Computed values

Formula & Symmetry & Case & measured & Theory & Calculated band gap [eV] \\
\hline
3R β-CuCNS & - & - & optical gap 3.6 eV (β, p-type, absorption edge at 345 nm, diffuse reflectance) & optPBE-vdW & 2.27 \\
Tl$_2$MgCaCl$_6$ & R$\bar{3}$ & - & - & GW (G₀W₀@PBEsol) & 6.12 \\
YKSiS$_4$ & P2$_1$ & - & - & hybrid DFT (HSE06) & 3.87 \\
B2SbAs & Cm & Cm order with 56% unlike pairs & - & HSEsol & 1.23 \\
URb$_3$F$_8$ & I4/mmm & - & - & hybrid DFT (HSE06) & 3.40 \\
Zn$_2$Hg$_3$Te$_5$ & I$\bar{4}$m2 & - & - & HISS & 0.96 \\
stibnite Sb2S3 & Pnma & +4.5% biaxial strain in the (001) plane, other dimensions held & unstrained Sb2S3 (orthorhombic, Pnma): band gap 1.72 eV (298 K, direct) & rVV10 & 1.00 \\
InPd$_6$Gd$_2$ & P$\bar{3}$m1 & +1.5% uniaxial strain along [0001], other dimensions held & - & DFT (r2SCAN) & 0.00 \\
Fe5Co6Al & - & (001) film, about 12 Å thick ({110} on the underlying cubic axes) & - & hybrid DFT (HSE06) & 0.00 \\
PtY$_2$Si & Amm2 & - & - & DFT-LDA & 0.00 \\
PbSbF$_7$ & P$\bar{1}$ & - & - & hybrid DFT (HSE06) & 5.42 \\
Hg$_4$CdS$_2$Se$_3$ & Imm2 & - & - & hybrid DFT (HSE06) & 0.28 \\
SnMnRb$_2$S$_4$ & I$\bar{4}$ & - & - & hybrid DFT (HSE06) & 2.83 \\
ZnMgS$_2$ & I$\bar{4}$2d & - & - & LAK & 3.86 \\
V$_2$P$_2$O$_7$ & C2/m & - & - & hybrid DFT (HSE06) & 4.29 \\
YBiBr6 & C2 & - & - & hybrid DFT (HSE06) & 4.39 \\